Calculated properties

1. orthorhombic Ba3ScAlO6 in Cmcm, orthorhombic: DFT (PBEsol) unit cell volume (44 atoms) 676.2 Å³